DFT results

monoclinic Ca₃Mg₇Zn₄ (space group C2/m) / r2SCAN meta-GGA / ρλ product along the least favorable axis: 19.3 ×10⁻¹⁶ Ω m²
NASICON-type O₁₂P₃Ti₂Tl / r2SCAN shifted to the HSE06 gap / direct absorption edge (α = 1 μm⁻¹): 4.20 eV / calculated excess of the optical onset over the energy gap: 0.10 eV / direct absorption edge (α = 10 μm⁻¹): 4.29 eV / 589 nm absorption coefficient due to k-conserving transitions: 0.00 per μm / η_max of an ideal 0.5 μm thick solar cell (direct transitions only): 0.0 %
orthorhombic CaGaMg (space group Pmmn) / r2SCAN meta-GGA / interband imaginary permittivity ε″ at 3 eV: 7.9 / interband imaginary permittivity ε″ at 5 eV: 4.3
monoclinic K₂MoO₃S (space group C2/m) / r2SCAN meta-GGA / effective mass of electrons: 6.50 m_0
amorphous Si41Se59 / r2SCAN+rVV10 (remark: a learned potential made the glass) / dielectric constant (electronic part): 5.39 / total static dielectric constant: 7.01
scheelite-type AgTcO4 (space group I41/a) / r2SCAN meta-GGA / K_0: 50 GPa
trigonal GaO₃Si (space group P-31m) / r2SCAN meta-GGA / electron polaron coupling constant α: 1.44 / binding energy of the electron polaron: 130 meV / polaron-renormalized electron effective mass: 0.55 m_0 / Fröhlich electron-phonon coupling parameter for holes: 1.96 / hole polaron stabilization energy: 182 meV / hole polaron effective mass: 1.1 m_0
rhombohedral plutonium triiodide (space group R-3) / r2SCAN+rVV10 / cohesive energy: 3.42 eV per atom / density ρ: 5.84 g/cc / DFT+SOC formation energy: -1.367 eV per atom; vs observed: PuI3 (Cmcm): formation enthalpy = -133 kcal/mol (298 K); PuI3 (orthorhombic, PuBr3 type, Cmcm): density = 6.9 g/cm³
cubic AlAs₈Ga₇ (space group F-43m) / r2SCAN meta-GGA / E_above_hull: 1 meV atom⁻¹ / cohesive energy: 3.38 eV per atom / density ρ: 5.08 g/cc
orthorhombic AgGaSSe (space group I2₁2₁2₁), selenium-site vacancy / DD-RSH-CAM / (+2/0) transition level above the valence band: 1.06 eV / (+2/0) transition level below the conduction band: 1.29 eV / (0/−1) acceptor level above the valence band: 1.87 eV / (0/−1) acceptor level below the conduction band: 0.48 eV / (−1/−2) double acceptor level above the valence band: 2.18 eV / (−1/−2) double acceptor level below the conduction band: 0.17 eV
orthorhombic CrFeH (space group Pmma) / DFT (PBEsol) / Θ_D (elastic): 815.2 K
CsHgBr3 (space group Pm-3m) / r2SCAN+rVV10 / net spin moment: 0.00 Bohr magnetons per atom
cubic sodium thioarsenite (space group P2₁3), interstitial hydrogen atom, in the growth that favours it most / r2SCAN with HSE06 band edges / formation energy in the +1 charge state with the Fermi level at the valence band maximum: -0.11 eV / formation energy in the 0 charge state with the Fermi level at the valence band maximum: 1.59 eV / formation energy in the -1 charge state with the Fermi level at the valence band maximum: 3.54 eV
tetragonal MnNi₄Pt₄ (space group I4/mmm) / r2SCAN meta-GGA / magnitude of C_Q(Ni): 8.96 MHz / position of the highest-frequency peak in the nickel NQR spectrum: 4.80 MHz
YBiV2O8 (space group I-4m2) / r2SCAN meta-GGA / E_above_hull: 5 meV atom⁻¹ / cohesive energy: 5.91 eV per atom / density ρ: 5.29 g/cc / DFT+SOC formation energy: -2.652 eV per atom
monoclinic BaF₁₀Te₂ (space group C2/c), free holes / r2SCAN + spin-orbit coupling / thermopower at room temperature for a doping level of 1e+18 cm⁻³: 735 μV K⁻¹ / thermopower at room temperature for a doping level of 1e+19 cm⁻³: 537 μV K⁻¹ / thermopower at room temperature for a doping level of 1e+20 cm⁻³: 341 μV K⁻¹ / thermopower at room temperature for a doping level of 1e+21 cm⁻³: 158 μV K⁻¹
orthorhombic CCa₂F₂O₃ (space group Pbcn), free holes / r2SCAN + spin-orbit coupling (remark: The holes are so heavy that they may hop rather than move in bands, which the calculation assumes) / thermopower at 900 K for a doping level of 1e+18 cm⁻³: 866 μV K⁻¹ / thermopower at 900 K for a doping level of 1e+19 cm⁻³: 668 μV K⁻¹ / thermopower at 900 K for a doping level of 1e+20 cm⁻³: 469 μV K⁻¹ / thermopower at 900 K for a doping level of 1e+21 cm⁻³: 267 μV K⁻¹
monoclinic Ba₂Mg₃Pd₂ (space group C2/m) / r2SCAN meta-GGA / C46: 1.3 GPa
orthorhombic CuLa₂Pd₃ (space group Pmm2) / r2SCAN meta-GGA / mean imaginary part of the interband dielectric function from 800 to 2500 nm: 25
monoclinic AlF₂GaS₂ (space group Pm) / HSE06+BSE / E_B of the lowest-lying direct exciton: 0.635 eV / lowest dipole-allowed exciton energy: 4.547 eV / refractive index at λ = 589 nm from the Bethe–Salpeter equation: 2.103
orthorhombic Al₃PRu₄ (space group Pmmm) / r2SCAN meta-GGA / plasma frequency: 5.69 eV / rms Fermi velocity ⟨v_F²⟩^(1/2): 6.00 ×10⁵ m/s / ρλ: 10.8 ×10⁻¹⁶ Ω m² / smallest principal plasma frequency: 4.88 eV / ω_p,max: 6.16 eV / ρ_0λ along the best axis: 9.10 ×10⁻¹⁶ Ω m²
orthorhombic Sc₃Se₄ (space group Cmmm) / r2SCAN meta-GGA / plasma frequency: 3.44 eV / rms Fermi velocity ⟨v_F²⟩^(1/2): 5.98 ×10⁵ m/s / ρλ: 25.1 ×10⁻¹⁶ Ω m² / smallest principal plasma frequency: 3.12 eV / ω_p,max: 3.63 eV / ρ_0λ along the best axis: 23.1 ×10⁻¹⁶ Ω m²
orthorhombic AlGaS₂Te (space group Imm2), 1 + 1 superlattice / TASK / optical absorption threshold at 10 per micron: 3.674 eV / 589 nm reflectivity: 15.96 % / 589 nm refractive index: 2.330 / extinction coefficient k at 589 nm: 0.000 / 193 nm refractive index: 2.612 / extinction coefficient k at 193 nm: 1.297
Y2NiGeO6 (space group P21/c) / r2SCAN+U / m_e* at 11° from the ab-plane normal: 2.0 m_0 / m_e* along b: 3.0 m_0 / electron effective mass m_e* at 11° from a: 3.4 m_0